Simulation summary

| Crystal | Space group | Theory | Result |
|---|---|---|---|
| AgPt9Mn2 | P4/mmm, #123 | r2SCAN | bulk modulus B 223 GPa |
| MnCo2Sb | P4/mmm, #123 | r2SCAN | rigidity modulus 88 GPa; modulus of elasticity in tension 226 GPa |